Calculated properties

formula & space group & case & functional & median free path (heat carriers) [nm] & median speed (heat carriers) [km/s] & median lifetime (heat carriers) [ps] \\
\hline
Cu3B7O13Br & F-43c & at 300 K & r²SCAN & 2.8 & 3.0 & 1.2 \\
magnesium titanium oxide MgTi2O5 & C2/c, #15 & 300 K & r²SCAN & 30 & 4.2 & 5.6 \\
sodium manganese chloride Na2Mn3Cl8 & R-3m, #166 & 300 K & r2SCAN+U & 13 & 2.2 & 5.6 \\
Ba2CuZnO2Se2 & P3m1, #156 & 300 K & r²SCAN & 15 & 1.8 & 8.1 \\
NaYbSiO4 & Pnma & at 600 K & r²SCAN & 17 & 2.8 & 6.2 \\
SiNF & Pmn21, #31 & 300 K & r2SCAN+rVV10 & 22 & 5.3 & 4.5 \\
aluminum vanadium oxide AlVO3 & P21/m, #11 & 300 K & r2SCAN+U & 62 & 4.3 & 12 \\
BiInTeO6 & P-31c, #163 & 300 K & r²SCAN & 23 & 2.2 & 10 \\
silver lead oxide Ag2PbO2 & C2/c, #15 & 300 K & r²SCAN & 12 & 1.3 & 9.7 \\
copper nickel gallium fluoride CuNiGaF6 & P-31c, #163 & 300 K & r2SCAN+U & 5.3 & 2.1 & 2.4 \\
BiGeF7 & P21, #4 & 300 K & r²SCAN & 7.5 & 2.1 & 3.5 \\
beta-GaS & P63/mmc, #194 & 300 K & r2SCAN+rVV10 & 150 & 2.6 & 44 \\
K2Sn(OH)6 & R-3, #148 & 300 K & r²SCAN & 14 & 2.6 & 4.9 \\
BaCdPF & P4/nmm & at 300 K & r²SCAN & 31 & 2.0 & 14 \\
half-Heusler HfCoSb & - & 300 K & r²SCAN & 63 & 2.7 & 21 \\
BaCaAl4O8 & Imm2 & at 300 K & r²SCAN & 18 & 2.8 & 6.8 \\
zinc tin oxide Zn3Sn2O7 & Cmc21, #36 & 600 K & r²SCAN & 35 & 3.1 & 9.4 \\
strontium magnesium platinum oxide Sr2MgPtO6 & R-3, #148 & 300 K & r²SCAN & 3.1 & 2.0 & 1.7 \\
strontium titanium oxide SrTiO3 & P21/m, #11 & 600 K & r²SCAN & 7.8 & 3.1 & 2.3 \\
YSiTe3 & P-31m, #162 & 600 K & r2SCAN+rVV10 & 25 & 1.7 & 12 \\
europium zirconium sulfide EuZrS3 & Pnma, #62 & 600 K & r²SCAN & 3.5 & 2.4 & 2.5 \\
scandium indium iridium oxide Sc2InIrO8 & Cmmm, #65 & 600 K & r²SCAN & 18 & 3.1 & 4.6 \\
silver nickel aluminum fluoride AgNiAlF6 & P-31c, #163 & 600 K & r2SCAN+U & 2.6 & 1.9 & 1.5 \\
Ge(PO4)F & Pnma, #62 & 300 K & r²SCAN & 33 & 3.6 & 7.8 \\